Calculated properties

Task: estimate the r2SCAN + SOC result for CB electrons in CaGa2As2O7 (R32).
Answer: Seebeck coefficient at 600 K and a carrier concentration of 1e+18 cm⁻³ -714 μV K⁻¹, Seebeck coefficient at 600 K and a carrier concentration of 1e+19 cm⁻³ -516 μV K⁻¹, Seebeck coefficient at 600 K and a carrier concentration of 1e+20 cm⁻³ -317 μV K⁻¹ and Seebeck coefficient at 600 K and a carrier concentration of 1e+21 cm⁻³ -121 μV K⁻¹

Task: estimate the DD-RSH-CAM result for the Ag vacancy (V_Ag) in CaAgScS3 (P21/m) (remark: further charges may be stable).
Answer: (0/-) CTL above the VBM 0.14 eV and (0/-) CTL below the CBM 1.85 eV

Task: estimate the DFT (r2SCAN) result for HfNbRh6 (P4/mmm).
Answer: mean imaginary dielectric constant ε₂ due to interband transitions at wavelengths of 800 to 2500 nm 39

Task: estimate the r2SCAN+rVV10 result for C4H5N3BrCl (P-1).
Answer: 2p orbital population per C atom (occupied states) 2.3, normalized first moment of the occupied C 2p projected density of states about the VBM -5.95 eV, 1s orbital population per H atom (occupied states) 0.5, normalized first moment of the occupied H 1s projected density of states about the VBM -7.19 eV, 2p orbital population per N atom (occupied states) 3.5 and normalized first moment of the occupied N 2p projected density of states about the VBM -5.41 eV

Task: estimate the DFT (r2SCAN) result for Sc2Rh3Si5 (C2/c).
Answer: mean imaginary dielectric constant ε₂ due to interband transitions at wavelengths of 800 to 2500 nm 30

Q: What does DFT (r2SCAN) give for TaNb6W5 (Immm)?
A: The Vzz(Ta) is 2.71 ×10²¹ V/m², the Ta-site field-gradient asymmetry parameter is 0.53, the magnitude of CQ(Ta) is 208 MHz and the highest-frequency Ta NQR line is 43.2 MHz.

Task: estimate the DFT (r2SCAN) result for SrGaSn (P3m1).
Answer: partial DOS of Sr 4d states at EF per eV and Sr atom 0.47, partial DOS of Ga 4s states at EF per eV and Ga atom 0.039, partial DOS of Ga 4p states at EF per eV and Ga atom 0.27, partial DOS of Sn 5s states at EF per eV and Sn atom 0.013 and partial DOS of Sn 5p states at EF per eV and Sn atom 0.27

Task: estimate the r2SCAN with HSE06 band edges result for a substitutional Mg impurity at the Al site (Mg_Al) in ordered Ga0.25Al1.75O3 (R-3) (site 18f at 0.0 0.5 0.15) (remark: further charges may be stable).
Answer: (0/-) CTL above the VBM 1.58 eV and (0/-) CTL below the CBM 5.82 eV

Q: What does DFT (r2SCAN) give for ScSn (Cmcm)?
A: The unscreened intraband plasma energy is 3.67 eV, the minimum unscreened ħω_p over polarizations is 2.53 eV, the lowest plasmon excitation energy is 14.33 eV, the solar absorptivity of the opaque material is 51 %, the visible light transmittance of a 10 nm film is 33 % and the spectral width of the hyperbolic regime is 0.00 eV.

Q: What does r2SCAN+rVV10 give for SnC2O4 (C2/c)?
A: The dNN(C–O) is 1.24 Å and the dNN(Sn–O) is 2.23 Å.

Task: estimate the DFT (r2SCAN) result for RhPdAl2 (P4/mmm).
Answer: absorption cross section per unit volume of a small sphere in water from 400 to 700 nm 27 μm²/μm³ and absorption cross section per unit volume of a small sphere in water from 700 to 1350 nm 7.2 μm²/μm³

Q: What does DFT-PBEsol give for ScAuGa (P-6m2)?
A: The near-Fermi-level density of states (DOS, window half-width ≈ 0.4 eV) is 0.521 states/eV per atom.

Q: What does r2SCAN, with a core hole give for K2Te3 (potassium tritelluride) (Pnma) (element: Te)?
A: The site-averaged tellurium 3d5/2 XPS binding energy calculated with a core hole is 572.41 eV and the span of 3d5/2 XPS binding energies over all tellurium sites is 1.08 eV.

Q: What does DFT (r2SCAN) give for a complex of a substitutional O impurity at the P site and a substitutional Te impurity at the P site (O_P–Te_P) in 3C-gallium phosphide (remark: the host may rearrange around O_P–Te_P(0))?
A: The metastable (+/0) CTL above the VBM is 0.29 eV.

Q: What does r2SCAN + SOC give for CB electrons in GeP2Se6 (R3) (remark: The undoped crystal's own electrons and holes change the coefficient by 10 μV/K or more up to 10¹⁸ per cm³ at 600 K and up to 10¹⁹ at 900 K, and the second set's often at heavier doping and lower temperature too. Those values hang on the gap, and on giving electrons and holes the same relaxation time. r2SCAN usually makes a gap too narrow. HSE06 gives these bands a gap of 1.01 eV)?
A: The maximum S²σ/τ at 300 K is 10 ×10¹⁰ W/(m K² s), the maximum S²σ/τ at 600 K is 20 ×10¹⁰ W/(m K² s) and the maximum S²σ/τ at 900 K is 25 ×10¹⁰ W/(m K² s).

Task: estimate the r2SCAN+U result for Cs2InPuBr6 (P21/c).
Answer: max. atomic-sphere spin moment ms 4.81 Bohr magnetons and energy change from the most favourable altermagnetic order to the most favourable competing order -1.5 meV per magnetic atom

Task: estimate the DFT (r2SCAN) result for Mg2Ir2In (Immm).
Answer: bulk resistivity times mean free path along the axis where the product is largest 39.1 ×10⁻¹⁶ Ω m²

Q: What does r2SCAN+rVV10 shifted to the HSE06 gap give for BiMnSe2Cl (C2/m)?
A: The calculated onset–gap separation (E_onset − E_gap) is 0.32 eV, the direct absorption edge (α = 10 μm⁻¹) is 2.55 eV, the direct-transition absorption coefficient α(589 nm) is 0.22 per μm and the maximum theoretical PV efficiency for a 0.5-micrometer-thick absorber (direct absorption only) is 15.8 %.

Q: What does DFT-PBEsol give for TiWNi2Si2 (P21/m) (at 10 GPa)?
A: The near-Fermi-level density of states (DOS, window half-width ≈ 0.4 eV) is 0.601 states/eV per atom.

Q: What does r2SCAN with HSE06 band edges give for the O vacancy (V_O) in ordered Sr0.5Ca0.5CO3 (Pmc21) (site 2b at 0.5 0.15 0.88, in the growth that favours it most)?
A: The ΔEf(q = +2) with the Fermi energy at the VBM is -2.74 eV, the ΔEf(q = +1) with the Fermi energy at the VBM is -0.66 eV, the ΔEf(q = 0) with the Fermi energy at the VBM is 2.02 eV, the ΔEf(q = -1) with the Fermi energy at the VBM is 7.77 eV and the ΔEf(q = -2) with the Fermi energy at the VBM is 14.30 eV.

Q: What does PET-OMat-S (machine-learned potential) give for Fe2Pd2Ni3 (C2/m) (-0.8% biaxial strain in the (001) plane)?
A: The E(ε) − E(0) is 1.735 meV/atom and the half-trace of the in-plane stress tensor (compression negative) is -2.915 GPa.

Task: estimate the r2SCAN + SOC result for Cs4V2O3S4 (Pnma).
Answer: SOC-induced valence-band spin splitting 0.00 meV, spin-splitting parameter α of the valence band 0.00 eV Å, conduction-band spin splitting 0.00 meV and conduction-band spin-splitting constant α 0.00 eV Å

Task: estimate the DFT (r2SCAN) result for Mn5Rh (Amm2).
Answer: bulk resistivity times mean free path along the axis where the product is largest 38.9 ×10⁻¹⁶ Ω m²

Q: What does r2SCAN+rVV10 give for AuPSe4 (P-1)?
A: The elastic constant C44 is 15.5 GPa, the elastic constant C55 is 14.3 GPa, the elastic constant C66 is 13.9 GPa, the elastic constant C14 is 10.2 GPa, the elastic constant C15 is -9.1 GPa and the elastic constant C16 is -9.0 GPa.

Task: estimate the DFT (r2SCAN) result for W4C3 (Cmmm) (on the lattice of V4C3).
Answer: mean nearest-neighbour distance 2.063 Å and average distance from the W site to the atoms in its nearest-neighbour shell 2.085 Å

Q: What does r2SCAN+U give for Mg14ZnMnO16 (Pmmm) (at 600 K)?
A: The frequency ω at which the normalized cumulative κL of 100 nm grains reaches 50% is 140 1/cm and the frequency ω at which the normalized cumulative κL of 100 nm grains reaches 90% is 412 1/cm.

Task: estimate the DFT (r2SCAN) result for LaCu2Ga3 (P6/mmm).
Answer: 5d orbital population per La atom (occupied states) 2.3, centroid of the occupied La 5d PDOS (EF = 0) -2.63 eV, 4f orbital population per La atom (occupied states) 0.2, centroid of the occupied La 4f PDOS (EF = 0) -1.87 eV, 3d orbital population per Cu atom (occupied states) 9.7 and centroid of the occupied Cu 3d PDOS (EF = 0) -3.64 eV

Q: What does r2SCAN+rVV10 give for NaHoSe2 (R-3m)?
A: The splitting of the top two valence bands is 0.00 eV.

Q: What does r2SCAN+rVV10 give for Mo(110) on TiAl-ended Ti3AlN(001) (antiperovskite structure) (remark: this method failed its lab check)?
A: The ideal work of separation (W_sep) is 4.06 J/m^2, the min(W_sep, 2γ_metal) is 4.06 J/m^2 and the contact angle is 78 deg.

Q: What does DFT-PBEsol give for LaLu3O6 (Pmn21) (+2% biaxial strain in the (100) plane) (remark: without LO-TO splitting)?
A: The highest Γ-point phonon frequency is 576 1/cm.

Q: What does DFT (r2SCAN) give for CaLaSn4 (Cmcm)?
A: The calculated E_gap with SO coupling is 0.00 eV.

Q: What does BLYP give for Cd2SiTe4 (I-42m)?
A: The calculated Eg (direct) is 1.556 eV.